{"compound": "gadolinium bismuth oxide (GdBiO4)", "space_group": "P2_1/c, #14", "method": "DFT-r2SCAN", "quadrupole coupling size (Bi) [MHz]": 121, "highest NQR line (Bi) [MHz]": 19.8}
{"compound": "lutetium indium niobium oxide (LuInNb2O8)", "space_group": "Cm, #8", "method": "TASK", "mean electron effective mass [m_e]": 1.49}